Calculated properties

TlAlF4 in I4/mcm, holes by HSE06 + SOC → maximum power factor per unit relaxation time (PF/τ) at room temperature 28 ×10¹⁰ W/(m K² s), maximum power factor per unit relaxation time (PF/τ) at 600 K 49 ×10¹⁰ W/(m K² s), maximum power factor per unit relaxation time (PF/τ) at 900 K 57 ×10¹⁰ W/(m K² s)